- Sr₂V₀.₂₅Ir₀.₇₅O₄ (I4/mmm), random substitutional alloy: r²SCAN+U average magnitude of the local Ir spin moment (atomic spheres) 0.30 μB, average magnitude of the local V spin moment (atomic spheres) 0.29 μB
- (V₀.₂₅Al₀.₇₅)₂O₃ (R-3c), random substitutional alloy: r²SCAN+U average magnitude of the local V spin moment (atomic spheres) 1.48 μB
- Ta₂V₀.₇₅Fe₀.₂₅O₆ (P4₂/mnm), random substitutional alloy: r²SCAN+U average magnitude of the local V spin moment (atomic spheres) 2.15 μB, average magnitude of the local Fe spin moment (atomic spheres) 3.48 μB
- Y₃Zr₃FeSb₂ (P-62m), random substitutional alloy: r²SCAN+rVV10 (remark: The cell didn't keep the structure that is given, since the atoms of one kind of site moved 0.24 Å together, so its values are those of a distorted form) average magnitude of the local Y spin moment (atomic spheres) 0.10 μB, average magnitude of the local Zr spin moment (atomic spheres) 0.16 μB, average magnitude of the local Fe spin moment (atomic spheres) 2.22 μB
- Zn₀.₂₅Fe₀.₇₅V₂O₄ (I4₁/a), random substitutional alloy: r²SCAN+U average magnitude of the local Fe spin moment (atomic spheres) 3.32 μB, average magnitude of the local V spin moment (atomic spheres) 1.53 μB
- (As₀.₈₇₅Ni₀.₁₂₅)₂Se₃ (P2₁/c), random substitutional alloy: r²SCAN+rVV10 average magnitude of the local Ni spin moment (atomic spheres) 0.78 μB